Computed values

Task: estimate the DFT (r2SCAN) result for Cu2H3IO3 (space group R-3m).
Answer: volume of the conventional unit cell (hexagonal axes) 643.2 Å³ and number of formula units Z 6

Task: estimate the DFT-PBEsol result for InSbSn (space group Cm).
Answer: unit-cell volume 323.8 Å³ and number of atoms in the cell 12

Q: What does rev-vdW-DF2 give for BiGeSb3Te7 (space group P3m1)?
A: The unit cell volume (12 atoms) is 384.8 Å³ and the volume per atom is 32.07 Å³.

Q: What does DFT (r2SCAN) give for BFO (space group Pca2_1)?
A: The cell volume V (Z = 4) is 114.7 Å³.

Q: What does DFT (r2SCAN) give for AuC8PtSr2 (space group P-6m2)?
A: The volume of the conventional unit cell is 183.2 Å³ and the number of formula units Z is 1.

Task: estimate the DFT-PBEsol result for Ge2Pb3Sn (space group P3m1).
Answer: volume of the conventional unit cell (Z = 1) 200.9 Å³

Q: What does DFT (r2SCAN) give for TaS (space group I41md)?
A: The unit-cell volume (8 atoms) is 122.6 Å³ and the volume per atom is 15.33 Å³.

Q: What does DFT (r2SCAN) give for Sc2PTe (space group P63/mmc)?
A: The unit cell volume (Z = 2) is 174.4 Å³.

Q: What does DFT-PBEsol give for CaNi4PbSi2 (space group P-6m2)?
A: The cell volume V is 123.7 Å³, the number of formula units Z is 1 and the volume per atom is 15.47 Å³.

Task: estimate the DFT (LDA) result for In2NP (space group P-6m2).
Answer: unit-cell volume 92.94 Å³ and number of formula units Z 1

Q: What does PET-OMAD-S (machine-learned potential) give for SiGe3 (space group R3m)?
A: The volume of the conventional unit cell (hexagonal axes, 24 atoms) is 527.3 Å³.

Task: estimate the hybrid DFT (HSE06) result for BiNbO4 (space group P2/c).
Answer: unit cell volume 157.8 Å³ and number of formula units Z 2

Task: estimate the B1WC result for Ga2SnTe (space group I-42d).
Answer: unit cell volume 465.2 Å³ and number of atoms in the cell 16

Task: estimate the DFT (r2SCAN) result for Fe2Ni3 (space group C2/m).
Answer: unit cell volume 110.4 Å³, number of atoms in the cell 10 and volume per atom 11.04 Å³

Task: estimate the DFT (r2SCAN) result for CaLa2Nb2O9 (space group I4/mmm).
Answer: volume of the conventional unit cell 386.5 Å³ and number of atoms in the cell 28

Q: What does DFT-PBEsol give for cubic perovskite SrNbO3 (space group Pm-3m)?
A: The unit cell volume (5 atoms) is 64.89 Å³.

Q: What does DFT-PBEsol give for AlGaIn2O4 (space group I-4)?
A: The cell volume (16 atoms) is 241.8 Å³ and the volume per atom is 15.12 Å³.

Q: What does DFT (r2SCAN) give for BaGaGePt2 (space group I4mm)?
A: The conventional cell volume is 220.9 Å³, the number of formula units Z is 2 and the volume per atom is 22.09 Å³.

Q: What does DFT-PBEsol give for Ca3O3Se4Ta2 (space group P6_3)?
A: The volume of the conventional unit cell (Z = 2) is 470.3 Å³ and the volume per atom is 19.60 Å³.

Task: estimate the DFT (LDA) result for CrF6Y (space group Fm-3m).
Answer: unit cell volume 517.7 Å³, number of atoms in the cell 32 and volume per atom 16.18 Å³

Q: What does r2SCAN+rVV10 give for Hg8Mg2S9Se (space group P1)?
A: The volume of the unit cell (20 atoms) is 461.4 Å³.

Q: What does rVV10 give for Hf2WS3Te3 (space group P3m1)?
A: The cell volume V (9 atoms) is 226.0 Å³ and the volume per atom is 25.11 Å³.

Q: What does DFT (LDA) give for MgHgSe2 (space group P3m1)?
A: The unit cell volume is 107.2 Å³ and the number of formula units Z is 1.

Q: What does hybrid DFT (HSE06) give for CuNb2O6 (space group P21/c)?
A: The volume of the conventional unit cell (Z = 2) is 219.2 Å³ and the volume per atom is 12.18 Å³.